Computed values

Formula, Symmetry, Theory, Result
Y4Bi2N, I4/mmm, r²SCAN+rVV10, Y 4d orbital occupancy per atom 2.0; centroid of the occupied Y 4d PDOS (EF = 0) -2.61 eV; Bi 6s orbital occupancy per atom 1.6; centroid of the occupied Bi 6s PDOS (EF = 0) -11.74 eV; Bi 6p orbital occupancy per atom 3.8; centroid of the occupied Bi 6p PDOS (EF = 0) -3.32 eV
Ba2AlSiP, P21/m, r²SCAN+rVV10, Ba 5p orbital occupancy per atom 6.0; centroid of the occupied Ba 5p PDOS (E_VBM = 0) -13.30 eV; Al 3p orbital occupancy per atom 2.2; Si 3p orbital occupancy per atom 3.7; centroid of the occupied Si 3p PDOS (E_VBM = 0) -1.23 eV; P 3p orbital occupancy per atom 4.7